1. rhombohedral Sb2Te3 (space group R-3m), interstitial Te, in the growth that favours it most: r2SCAN+rVV10 with HSE06 band edges formation energy at the VBM for charge state +2 2.11 eV, formation energy at the VBM for charge state +1 1.99 eV, formation energy at the VBM for charge state 0 1.80 eV, formation energy at the VBM for charge state -2 3.12 eV
2. Zr3HfO8 (space group #1), vacancy on the Zr sublattice, under growth conditions most conducive to the defect, on the 1a site at (0.0, 0.5, 0.56): r2SCAN with HSE06 band edges formation energy at the VBM for charge state +1 5.75 eV, formation energy at the VBM for charge state 0 6.63 eV, formation energy at the VBM for charge state -1 8.14 eV, formation energy at the VBM for charge state -2 9.86 eV, formation energy at the VBM for charge state -4 13.42 eV
3. Be2GeSiP4 (space group I-4), Al on Be's site, site 2c at 0 0.5 0.25, in the growth that favours it most: r2SCAN with HSE06 band edges formation energy at the VBM for charge state +1 -0.66 eV, formation energy at the VBM for charge state 0 0.87 eV
4. scheelite lutetium niobate (space group #88), F atom occupying an O lattice site, growth conditions most conducive to defect formation: r2SCAN with HSE06 band edges formation energy at the VBM for charge state +1 -3.10 eV, formation energy at the VBM for charge state 0 1.02 eV